First-principles data

1. Cs1 I6 Na1 Sn1 (P312): r²SCAN+rVV10 occupied I 5p band center relative to the valence band maximum -0.96 eV